First-principles data

We ran r2SCAN+rVV10 with HSE06 band edges on an orthorhombic OsP₂(010)/orthorhombic Ta₃N₅(001) stack, coincidence cell 2 and found that its VBM of OsP₂ relative to Ta₃N₅ is 0.814 eV and its CBM of OsP₂ relative to Ta₃N₅ is -0.0441 eV.